Calculated properties

Compound, Space group, Case, Functional, Superconducting temperature with 0.1 holes per atom [K], Superconducting temperature by anisotropic theory with 0.1 holes per atom [K], Electron-phonon coupling λ with 0.1 holes per atom, Logarithmic mean energy of the phonons that couple with 0.1 holes per atom [meV]
NaMo3Tc3Te3Se5, R3, "carriers: holes, per-atom: 0.1", DFT-PBEsol, 30.1, 26.6, 3.19, 9.8